Calculated properties

| formula | space group | observed | functional | result |
|---|---|---|---|---|
| Sr2Zn4In3Ge | P-4m2 | - | DFT-r2SCAN | energy above hull 79 meV/atom; cohesive energy 2.40 eV/atom; states at Fermi level 0.37 per eV per atom; unenhanced Sommerfeld coefficient 8.7 mJ/(mol K²); density 6.13 g/cm³ |
| LaPdGa | No. 62 | - | DFT-r2SCAN | energy above hull 0.0 meV/atom; cohesive energy 4.51 eV/atom; states at Fermi level 0.45 per eV per atom; unenhanced Sommerfeld coefficient 3.18 mJ/(mol K²); density 8.03 g/cm³ |
| CeCo9Ga4 | I4/mcm | - | DFT-r2SCAN | energy above hull 43 meV/atom; cohesive energy 4.30 eV/atom; states at Fermi level 1.01 per eV per atom; unenhanced Sommerfeld coefficient 33.3 mJ/(mol K²); density 8.44 g/cm³ |
| Ir$_{2}$ZnGa | No. 123 | - | DFT-r2SCAN | energy above hull 13 meV/atom; cohesive energy 5.03 eV/atom; states at Fermi level 0.22 per eV per atom; unenhanced Sommerfeld coefficient 2.08 mJ/(mol K²); density 15.83 g/cm³; formation energy with spin-orbit coupling -0.365 eV/atom |
| TiWB4 | Immm | - | DFT-r2SCAN | energy above hull 87 meV/atom; cohesive energy 6.89 eV/atom; states at Fermi level 0.30 per eV per atom; unenhanced Sommerfeld coefficient 4.26 mJ/(mol K²); density 8.89 g/cm³; formation energy with spin-orbit coupling -0.643 eV/atom |
| Sr$_{5}$Sn$_{2}$Bi$_{6}$ | No. 55 | - | r2SCAN+rVV10 | energy above hull 0.0 meV/atom; cohesive energy 3.26 eV/atom; states at Fermi level 0.04 per eV per atom; unenhanced Sommerfeld coefficient 1.2 mJ/(mol K²); density 6.83 g/cm³; formation energy with spin-orbit coupling -0.801 eV/atom |
| Pd$_{3}$Zn$_{3}$Al | No. 166 | - | DFT-r2SCAN | energy above hull 83 meV/atom; cohesive energy 3.45 eV/atom; states at Fermi level 0.27 per eV per atom; unenhanced Sommerfeld coefficient 4.48 mJ/(mol K²); density 8.37 g/cm³ |
| Hf$_{3}$Au$_{2}$In$_{3}$ | No. 189 | - | DFT-r2SCAN | energy above hull 62 meV/atom; cohesive energy 4.53 eV/atom; states at Fermi level 0.56 per eV per atom; unenhanced Sommerfeld coefficient 10.48 mJ/(mol K²); density 12.75 g/cm³; formation energy with spin-orbit coupling -0.409 eV/atom |
| Ba$_{2}$Au$_{3}$Ga$_{4}$Al | No. 115 | - | DFT-r2SCAN | energy above hull 58 meV/atom; cohesive energy 3.51 eV/atom; states at Fermi level 0.47 per eV per atom; unenhanced Sommerfeld coefficient 11.1 mJ/(mol K²); density 8.58 g/cm³; formation energy with spin-orbit coupling -0.597 eV/atom |
| TlCu2PdBr8 | P2/m | - | r2SCAN+rVV10 | energy above hull 84 meV/atom; cohesive energy 2.66 eV/atom; states at Fermi level 0.19 per eV per atom; unenhanced Sommerfeld coefficient 5.5 mJ/(mol K²); density 5.57 g/cm³; formation energy with spin-orbit coupling -0.412 eV/atom |
| NiRhSi$_{2}$ | No. 99 | - | DFT-r2SCAN | energy above hull 94 meV/atom; cohesive energy 5.42 eV/atom; states at Fermi level 0.30 per eV per atom; unenhanced Sommerfeld coefficient 2.80 mJ/(mol K²); density 7.30 g/cm³ |
| ErAg2In | Fm-3m | - | DFT-r2SCAN | energy above hull 0.0 meV/atom; states at Fermi level 0.33 per eV per atom; unenhanced Sommerfeld coefficient 3.08 mJ/(mol K²); density 10.09 g/cm³ |
| YTiIr | P4/nmm | - | DFT-r2SCAN | energy above hull 34 meV/atom; cohesive energy 6.09 eV/atom; states at Fermi level 1.31 per eV per atom; unenhanced Sommerfeld coefficient 9.27 mJ/(mol K²); density 8.70 g/cm³; formation energy with spin-orbit coupling -0.787 eV/atom |
| Ni$_{2}$S | No. 15 | - | DFT-r2SCAN | energy above hull 79 meV/atom; cohesive energy 4.37 eV/atom; states at Fermi level 0.63 per eV per atom; unenhanced Sommerfeld coefficient 4.44 mJ/(mol K²); density 6.59 g/cm³ |
| Y$_{5}$NiBi$_{2}$ | No. 62 | - | r2SCAN+rVV10 | energy above hull 0.0 meV/atom; cohesive energy 4.67 eV/atom; states at Fermi level 0.57 per eV per atom; unenhanced Sommerfeld coefficient 10.72 mJ/(mol K²); density 6.98 g/cm³; formation energy with spin-orbit coupling -0.690 eV/atom |
| YbHgO$_{2}$ | No. 166 | - | DFT-r2SCAN | energy above hull 193 meV/atom; cohesive energy 4.12 eV/atom; states at Fermi level 0.39 per eV per atom; unenhanced Sommerfeld coefficient 3.64 mJ/(mol K²); density 9.98 g/cm³; formation energy with spin-orbit coupling -2.099 eV/atom |
| Ba$_{2}$PdCu$_{2}$ | No. 12 | - | DFT-r2SCAN | energy above hull 64 meV/atom; cohesive energy 3.40 eV/atom; states at Fermi level 0.49 per eV per atom; unenhanced Sommerfeld coefficient 5.75 mJ/(mol K²); density 6.08 g/cm³ |
| Y$_{2}$ZrCo$_{2}$ | No. 127 | - | DFT-r2SCAN | energy above hull 155 meV/atom; cohesive energy 4.70 eV/atom; states at Fermi level 0.94 per eV per atom; unenhanced Sommerfeld coefficient 11.10 mJ/(mol K²); density 6.24 g/cm³ |
| Ba2NiIr3O12 | C2/m | - | r2SCAN+U | energy above hull 81 meV/atom; states at Fermi level 0.46 per eV per atom; unenhanced Sommerfeld coefficient 19.4 mJ/(mol K²); density 7.67 g/cm³; formation energy with spin-orbit coupling -1.444 eV/atom |
| Zr$_{2}$Cr$_{3}$Ru | No. 63 | - | DFT-r2SCAN | energy above hull 145 meV/atom; cohesive energy 4.78 eV/atom; states at Fermi level 0.63 per eV per atom; unenhanced Sommerfeld coefficient 9.00 mJ/(mol K²); density 7.46 g/cm³ |
| (O$_{2}$)Zn$_{2}$F$_{5}$ | No. 65 | - | DFT-r2SCAN | energy above hull 41 meV/atom; cohesive energy 3.15 eV/atom; states at Fermi level 0.39 per eV per atom; unenhanced Sommerfeld coefficient 8.28 mJ/(mol K²); density 4.16 g/cm³ |
| FeGa$_{4}$ | No. 229 | - | DFT-r2SCAN | energy above hull 5 meV/atom; cohesive energy 3.28 eV/atom; states at Fermi level 0.29 per eV per atom; unenhanced Sommerfeld coefficient 3.35 mJ/(mol K²); density 6.53 g/cm³ |
| Fe$_{14}$ZnSi | No. 123 | - | DFT-r2SCAN | energy above hull 16 meV/atom; cohesive energy 4.52 eV/atom; states at Fermi level 0.55 per eV per atom; unenhanced Sommerfeld coefficient 21.0 mJ/(mol K²); density 7.76 g/cm³ |
| La$_{3}$RuAg | No. 62 | - | DFT-r2SCAN | energy above hull 0.0 meV/atom; cohesive energy 4.51 eV/atom; states at Fermi level 0.81 per eV per atom; unenhanced Sommerfeld coefficient 9.55 mJ/(mol K²); density 7.00 g/cm³ |
| Mg$_{4}$Rh$_{2}$SnSi | No. 187 | - | DFT-r2SCAN | energy above hull 59 meV/atom; cohesive energy 3.68 eV/atom; states at Fermi level 0.25 per eV per atom; unenhanced Sommerfeld coefficient 4.80 mJ/(mol K²); density 5.18 g/cm³; formation energy with spin-orbit coupling -0.477 eV/atom |
| ScZrB$_{24}$ | No. 166 | - | DFT-r2SCAN | energy above hull 9 meV/atom; cohesive energy 6.32 eV/atom; states at Fermi level 0.09 per eV per atom; unenhanced Sommerfeld coefficient 5.5 mJ/(mol K²); density 3.25 g/cm³ |
| LaAg$_{8}$Se$_{6}$ | No. 148 | - | DFT-r2SCAN | energy above hull 78 meV/atom; cohesive energy 3.24 eV/atom; states at Fermi level 0.47 per eV per atom; unenhanced Sommerfeld coefficient 16.7 mJ/(mol K²); density 6.75 g/cm³ |
| MgPd4Sn3 | I4/mmm | - | DFT-r2SCAN | energy above hull 93 meV/atom; cohesive energy 3.98 eV/atom; states at Fermi level 0.34 per eV per atom; unenhanced Sommerfeld coefficient 6.32 mJ/(mol K²); density 9.52 g/cm³; formation energy with spin-orbit coupling -0.483 eV/atom |
| Sc2NbCo5Si2 | P4/mbm | - | DFT-r2SCAN | energy above hull 82 meV/atom; cohesive energy 5.19 eV/atom; states at Fermi level 0.34 per eV per atom; unenhanced Sommerfeld coefficient 8.0 mJ/(mol K²); density 6.50 g/cm³ |
| BaMg$_{5}$Ag$_{2}$ | No. 71 | - | DFT-r2SCAN | energy above hull 25 meV/atom; cohesive energy 2.19 eV/atom; states at Fermi level 0.62 per eV per atom; unenhanced Sommerfeld coefficient 11.68 mJ/(mol K²); density 3.85 g/cm³ |
| HfTi$_{5}$Fe$_{4}$ | No. 123 | - | DFT-r2SCAN | energy above hull 50 meV/atom; cohesive energy 4.98 eV/atom; states at Fermi level 0.53 per eV per atom; unenhanced Sommerfeld coefficient 12.6 mJ/(mol K²); density 7.61 g/cm³; formation energy with spin-orbit coupling -0.139 eV/atom |
| Mg$_{2}$Ga | No. 189 | Mg2Ga (P-62c): density 3.25 g/cm³ (single crystal, X-ray density) | DFT-r2SCAN | energy above hull 0.0 meV/atom; cohesive energy 2.24 eV/atom; states at Fermi level 0.30 per eV per atom; unenhanced Sommerfeld coefficient 2.13 mJ/(mol K²); density 3.32 g/cm³ |